First-principles data

compound & space group & case & theory & remark & result & experiment \\
\hline
monoclinic Ti₈NbMo₂ & No. 12 & - & r2SCAN meta-GGA & - & V_zz(Nb) 8.89 ×10²¹ V/m²; (V_xx − V_yy)/V_zz at the Nb site 0.17; abs(C_Q) for Nb 68.8 MHz; highest-frequency Nb NQR line 11.4 MHz; V_zz(Mo) 4.82 ×10²¹ V/m²; (V_xx − V_yy)/V_zz at the Mo site 0.99 & - \\
kesterite Ag₂ZnSnTe₄ & - & temperature: 600, bands: hse06, carriers: holes, doping: 19 & AMSET without the carriers' screening of phonons (r2SCAN's bands fitted to HSE06's, with spin-orbit coupling) & - & p-type carrier mobility at 600 K computed with AMSET 65 cm2/V·s; AMSET-calculated p-type mobility at 600 K along the axis with the second-highest mobility 62 cm2/V·s; ratio of POP to total scattering rate for holes in the pristine crystal at T = 600 K 87 %; hole POP scattering rate at 600 K (undoped crystal) 48.4 per ps; hole drift mobility μ computed using AMSET at a carrier density of 10¹⁹ cm⁻³ and 600 K 50 cm2/V·s; p-type conductivity at p = 10¹⁹ cm⁻³ and 600 K (AMSET) 80 S/cm & - \\
Na4OBr2 & I4/mmm & electrons & HSE06 + spin-orbit coupling & - & Seebeck coefficient α for a doping density of 1e+18/cm³ at 900 K -497 μV K⁻¹; Seebeck coefficient α for a doping density of 1e+19/cm³ at 900 K -302 μV K⁻¹; Seebeck coefficient α for a doping density of 1e+20/cm³ at 900 K -128 μV K⁻¹ & - \\
ZnSn2F6 & P21/c & - & r2SCAN meta-GGA & - & elastic modulus c44 11.2 GPa; elastic modulus c55 8.0 GPa; elastic modulus c66 7.2 GPa; elastic modulus c15 2.9 GPa; elastic modulus c25 0.2 GPa; elastic modulus c35 4.3 GPa & - \\
m-zirconia & - & defect pair of a substitutional Sc impurity at the Zr site and a vacant O site & r2SCAN meta-GGA & - & relative energy of the most stable configuration found at 3.61 Å separation (q = +1, closest pair set to zero) 0.46 eV; relative energy of the most stable configuration found at 3.75 Å separation (q = +1, closest pair set to zero) 0.51 eV; relative energy of the most stable configuration found at 3.96 Å separation (q = +1, closest pair set to zero) 0.47 eV; relative energy of the most stable configuration found at 4.31 Å separation (q = +1, closest pair set to zero) 0.47 eV; relative energy of the most stable configuration found at 4.57 Å separation (q = +1, closest pair set to zero) 0.47 eV; relative energy of the most stable configuration found at 4.81 Å separation (q = +1, closest pair set to zero) 0.49 eV & - \\
orthorhombic Cu₂CdGeSe₂S₂ & No. 42 & (1 1 1) slab, a half-occupied layer of Cd termination above Se, from the bulk band edges & HSE06 hybrid DFT & - & VBM depth below vacuum 5.19 eV & - \\
BaNiCl5 & Immm & - & HSE06 hybrid DFT & - & max. abs. magnetic moment per Ni atom (within atomic spheres) 1.01 Bohr magnetons & - \\
cubic VCo₃ & No. 221 & substitutional Pd impurity at the vanadium site, 1 in 8 & GGA-PBEsol & - & ΔE_sub 2.55 eV & - \\
Cs3Y(PO4)2 & P21 & N on O's site, site 2a at 0.48 0.8 0.21 & HSE06 hybrid DFT & - & (+1/0) charge transition level above the VBM 1.39 eV; (+1/0) charge transition level below the CBM 4.87 eV; (0/-1) charge transition level above the VBM 2.89 eV; (0/-1) charge transition level below the CBM 3.36 eV & - \\
monoclinic tellurium dioxide (TeO₂) & No. 5 & - & r2SCAN meta-GGA & - & bulk modulus B 29 GPa & TeO2 (tetragonal, P41212): bulk modulus = 43.22 GPa (298 K, isothermal, Hill average from single-crystal constants, ultrasonic pulse) \\
monoclinic Ag₂GaBTe₂Se₂ & No. 5 & - & r2SCAN meta-GGA & doubtful & mean electronic dielectric constant ε_∞ 9.034; static refractive index n(0) averaged over directions 3.006 & - \\
tetragonal MgCdSi₂P₄ & No. 82 & - & r2SCAN meta-GGA & without LO-TO splitting & maximum zone-center phonon frequency (no LO-TO splitting) 479 cm-1 & - \\
AgAu4Zn8 & Pmm2 & - & r2SCAN meta-GGA & - & density of states at the Fermi energy 0.25 per eV per atom & - \\
As₂S₂.₂₅Se₀.₇₅ & No. 14 & statistically disordered mixed crystal & r2SCAN+rVV10 & - & average As–S nearest-neighbor distance 2.28 angstrom; average As–Se nearest-neighbor distance 2.42 angstrom & - \\
Zr4Au4AlGa3 & P-43m & +3% uniaxial strain along [001] & r2SCANh & - & strong optical absorption onset E_onset at 10 μm⁻¹ 1.453 eV; power reflection coefficient at 589 nm 48.69 %; RI at 589 nm 5.337; imaginary part of the refractive index at 589 nm 1.203; RI at 193 nm 1.595; imaginary part of the refractive index at 193 nm 2.051 & - \\
triclinic Li₃LaGdNb₁₉O₃₂ & No. 1 & - & r2SCAN meta-GGA & - & bulk modulus B 115 GPa & - \\
MoSn2 & P6222 & - & r2SCAN meta-GGA & metallic, and in good metals electrons carry most of the heat & ratio of bulk to shear moduli (K/G) 1.66; longitudinal acoustic velocity 5.06 km s⁻¹; shear sound velocity 2.93 km s⁻¹; v_m 3.25 km s⁻¹; Debye temperature 352 K; κ_min 0.80 W/m-K & - \\
monoclinic La₆Ag₃N & No. 14 & - & r2SCAN meta-GGA & - & n(La 5d) per atom summed over filled states 2.1; E_F-referenced center of mass of the occupied La 5d partial DOS -1.44 eV; n(La 4f) per atom summed over filled states 0.1; E_F-referenced center of mass of the occupied La 4f partial DOS -1.67 eV; n(Ag 4d) per atom summed over filled states 9.7; E_F-referenced center of mass of the occupied Ag 4d partial DOS -5.26 eV & - \\
orthorhombic Hf₂VFeAl₂ & No. 38 & - & r2SCAN + spin-orbit coupling & - & local orbital moment on V for spin quantisation along the a axis -0.047 Bohr magnetons & - \\
orthorhombic InGa₃Al₂N₆ & No. 25 & - & GGA-PBEsol & - & bulk modulus B 181 GPa & - \\
Sb3O4F & P2/c & - & r2SCAN meta-GGA & - & electron effective mass along a direction 14° from [001] 0.80 m₀; electron effective mass along the b axis 0.94 m₀; m_e* (14° from a*) 1.6 m₀ & - \\
orthorhombic Zr₃RuO & No. 63 & single aluminum impurity atom & r2SCAN meta-GGA & it replaces Ru & dissolution energy at saturation 0.25 eV; ΔV on adding the solute 2.1 Å³ per solute atom & - \\
wurtzite CdTe & P63mc & holes & HSE06 + spin-orbit coupling & - & Seebeck coefficient α for a doping density of 1e+18/cm³ at 900 K 620 μV K⁻¹; Seebeck coefficient α for a doping density of 1e+19/cm³ at 900 K 423 μV K⁻¹; Seebeck coefficient α for a doping density of 1e+20/cm³ at 900 K 232 μV K⁻¹; Seebeck coefficient α for a doping density of 1e+21/cm³ at 900 K 82 μV K⁻¹ & - \\
monoclinic Na₃Ag(CO₃)₂ & No. 12 & - & r2SCAN meta-GGA & - & ΔE(VB1–VB2) 0.82 eV & - \\